Simulation summary

| Crystal | Symmetry | Functional | Remark | Result |
|---|---|---|---|---|
| hexagonal Mn2SeTe | P-6m2, hexagonal | DFT (LDA) | - | unit cell volume (4 atoms) 77.57 Å³ |
| rhombohedral Hf14Sn | R-3, rhombohedral | DFT-r2SCAN | - | unit cell volume (hexagonal axes) 1004 Å³; number of atoms in the cell 45 |
| SnPtSSe3 | P3m1 | HSE06+D3(BJ) | - | volume of the unit cell (6 atoms) 128.9 Å³ |
| monoclinic RbKAgSb | P2_1/m, monoclinic | r2SCAN+rVV10 | - | cell volume V 280.1 Å³; number of formula units Z 2; volume per atom 35.01 Å³ |
| orthorhombic In4Sb2Te3 | Imm2, orthorhombic | r2SCAN+rVV10 | - | volume of the conventional unit cell (Z = 2) 645.5 Å³; volume per atom 35.86 Å³ |
| AgSnP2Se6 | C2 | r2SCAN+rVV10 | - | unit cell volume (20 atoms) 505.0 Å³ |
| CaGa2SnN4 | I-42m | DFT-r2SCAN | - | unit cell volume (Z = 2) 219.7 Å³ |
| Y3Co2In3 | P-62m | DFT-PBEsol | - | cell volume (Z = 1) 168.8 Å³ |
| hexagonal CaMg2S3O12 | P6_3/m, hexagonal | DFT-PBE | - | unit cell volume (Z = 2) 468.2 Å³ |
| tetragonal Mg2LaInSi | I4mm, tetragonal | PET-OMAD-S (machine-learned potential) | - | unit cell volume 233.4 Å³; number of atoms in the cell 10 |
| HfZrNbGeO8 | I-4 | MACE-MPA-0 (machine-learned potential) | - | volume of the conventional unit cell (24 atoms) 263.0 Å³ |
| Ta2S5 | Cmmm | DFT-PBE | - | volume of the unit cell (14 atoms) 346.3 Å³ |
| orthorhombic K3AlBiAs | Pmc2_1, orthorhombic | DFT-r2SCAN | - | cell volume (12 atoms) 375.7 Å³ |
| rhombohedral Si5C4Ge | R3m, rhombohedral | DFT (LDA) | doubtful: this method may have relaxed the cell to another structure than the given one | unit cell volume (hexagonal axes, 30 atoms) 362.0 Å³ |
| monoclinic CaVSi2O6 | C2/c, monoclinic | DFT-r2SCAN | - | unit cell volume 450.0 Å³; number of formula units Z 4 |
| orthorhombic PbZrO3 | Amm2, orthorhombic | vdW-DF-cx | - | cell volume (Z = 2) 145.7 Å³ |
| cubic NbRuCoAl | F-43m, cubic | DFT-r2SCAN | - | cell volume (Z = 4) 224.3 Å³ |
| orthorhombic Sr2Si | Pnma | DFT-PBEsol | - | conventional cell volume (Z = 4) 387.1 Å³ |
| RbTbMo2O8 | C2/c | DFT-HSE06 | - | unit-cell volume (48 atoms) 649.4 Å³ |
| cubic Ta6AgAu | Pm-3, cubic | PET-MAD-S 1.6 (machine-learned potential) | - | conventional cell volume (8 atoms) 142.0 Å³ |
| hexagonal ScMoN2 | P6_3/mmc, hexagonal | DFT-r2SCAN | - | volume of the unit cell (8 atoms) 83.52 Å³ |
| tetragonal UOS | P4/nmm, tetragonal | DFT-r2SCAN | - | unit-cell volume 100.1 Å³; number of atoms in the cell 6 |
| FeSb2O4 | P42/mbc | r2SCANh | - | volume of the conventional unit cell (28 atoms) 440.4 Å³; volume per atom 15.73 Å³ |
| monoclinic Rb2CaCd2O4 | C2/m, monoclinic | MACE-MPA-0+D3(BJ) (machine-learned potential) | - | cell volume V 345.4 Å³; number of formula units Z 2 |
| trigonal SrMgZn2Ga2 | P-3m1, trigonal | PET-OMAD-S (machine-learned potential) | - | unit-cell volume (6 atoms) 121.2 Å³; volume per atom 20.20 Å³ |
| Ga5P2NAs2 | Pm | PET-OMat-S (machine-learned potential) | - | volume of the unit cell 398.4 Å³; number of formula units Z 2; volume per atom 19.92 Å³ |
| hexagonal ZrNiAl | P-62m, hexagonal | DFT-r2SCAN | - | unit cell volume 142.6 Å³; number of atoms in the cell 9 |
| Zr3B4 | Immm | DFT-r2SCAN | - | unit cell volume (14 atoms) 169.7 Å³ |
| monoclinic Sc3Tl2InS6 | C2/m, monoclinic | PET-MAD-S 1.6 (machine-learned potential) | - | unit cell volume (24 atoms) 558.1 Å³; volume per atom 23.25 Å³ |
| hexagonal CaFe2Ni3 | P6/mmm, hexagonal | DFT-r2SCAN | - | volume of the unit cell (Z = 1) 85.14 Å³ |
| tetragonal Ca2AlSi3H2 | P-4m2, tetragonal | DFT-r2SCAN | - | cell volume V 133.0 Å³; number of atoms in the cell 8 |
| trigonal Nb3TiGe2Sn2 | P3m1, trigonal | DFT (LDA) | - | conventional cell volume (Z = 1) 151.5 Å³ |